DFT (r2SCAN) run on Nd2O2S [P-3m1] finished: unit cell volume = 93.40 Å³, number of formula units Z = 1